Computed values

We ran DFT-r2SCAN on Sr₂MgAg₃Zn₄ [P-4m2] and found that its modulus of the magnesium nuclear quadrupole coupling e²Qq/h is 2.88 MHz and its highest pure quadrupole resonance frequency of magnesium is 0.865 MHz.

When Mo vacancy in 3R-MoTe2 [R3m] (in the growth that favours it most) is calculated with r2SCAN+rVV10 with HSE06 band edges (remark: further charges may be stable), the defect formation energy at mid-gap is 2.83 eV.